Formula  Method  Remark  Result
Cu₂ZnGeTe₄(100) covered by Cd(10-11)  r2SCAN+rVV10  this method failed a lab check: work of separation  ideal work of separation 0.93 J/m²
Mo₃Ga(110) covered by TbAs(100)  r2SCAN+rVV10  -  ideal work of separation 2.64 J/m²; shortest distance across the interface 2.47 Å; ΔΦ (TbAs relative to Mo₃Ga) 0.0502 eV
SrO₂(001) covered by HfO₂(001) [Pbca]  r2SCAN+rVV10  -  ideal work of separation 1.41 J/m²; shortest distance across the interface 2.19 Å; dipole-induced potential shift at the interface 2.97 eV
BaZrO₃(100) covered by NiSb(10-11)  r2SCAN+rVV10  this method failed a lab check: work of separation  ideal work of separation 1.41 J/m²
Li(110) on top of Mo-terminated Mo₃Si(110)  r2SCAN+rVV10  -  ideal work of separation 2.34 J/m²; metal–substrate work of adhesion W_a (not exceeding 2σ_metal) 1.10 J/m²; Young–Dupré contact angle 0 °; separation between the metal and substrate slabs 1.58 Å
TiSi(110) covered by Cu₆Sn₅(100)  r2SCAN+rVV10  -  ideal work of separation 2.36 J/m²; shortest distance across the interface 2.31 Å; ΔΦ (Cu₆Sn₅ relative to TiSi) 0.172 eV
Dy₂O₃(110) covered by Si(110)  r2SCAN+rVV10  -  ideal work of separation 2.01 J/m²; shortest distance across the interface 1.69 Å; dipole-induced potential shift at the interface 2.69 eV
InGaN₂(100) [wurtzite (11-20)] covered by Au₂O₃(010)  r2SCAN+rVV10  -  ideal work of separation 2.31 J/m²; shortest distance across the interface 1.27 Å; dipole-induced potential shift at the interface 1.83 eV